Calculated properties

optB88-vdW gives zinc-blende SnGe a cell volume V of 246.3 Å³ and a number of formula units Z of 4. DFT (r2SCAN) gives VFeCoBe in P4/nmm a cell volume V (8 atoms) of 80.48 Å³. DFT (PBE) gives Sm2Pt2Cd in P4/mbm a cell volume V of 233.4 Å³ and a number of formula units Z of 2. PET-OMAD-S (machine-learned potential) gives ZnCdSeTe in Pmm2 a cell volume V of 112.0 Å³ and a number of formula units Z of 1. hybrid DFT (HSE06) predicts that BaTi(AsO4)2 in C2/m has a cell volume V (Z = 2) of 360.5 Å³. DFT (r2SCAN) gives TaNbCo2Si4 in P-4m2 a cell volume V of 105.5 Å³ and a number of formula units Z of 1. SG4 predicts that Ga2AlP2As in P-3m1 has a cell volume V (6 atoms) of 101.2 Å³. PET-OMat-S+D3(BJ) (machine-learned potential) gives Na2PtI6 in R-3 a cell volume V (hexagonal axes, Z = 3) of 901.0 Å³. DFT (r2SCAN) predicts that Ni3InSn in R-3m has a cell volume V (hexagonal axes, 30 atoms) of 459.3 Å³ and a volume per atom of 15.31 Å³. DFT (r2SCAN) predicts that AuNiO2 in R-3m has a cell volume V (hexagonal axes) of 136.9 Å³ and a number of formula units Z of 3. DFT (PBEsol) predicts that MgAl2HfO6 in R3 has a cell volume V (hexagonal axes, 30 atoms) of 290.9 Å³. DFT (PBEsol) predicts that Zr4MoCo in I422 has a cell volume V (Z = 2) of 230.5 Å³. PBE+D4 gives Li4CSe6O in P31m a cell volume V (Z = 1) of 215.0 Å³. MACE-MPA-0 (machine-learned potential) predicts that NbGeC2 in P3m1 has a cell volume V of 210.7 Å³, a number of formula units Z of 4 and a volume per atom of 13.17 Å³. PET-OMat-S+D3(BJ) (machine-learned potential) predicts that Li7TaAs4 in C2/c has a cell volume V of 836.9 Å³, a number of formula units Z of 4 and a volume per atom of 17.44 Å³. r²SCAN+rVV10 predicts that Al2SeS2 in Cc has a cell volume V (Z = 4) of 454.2 Å³.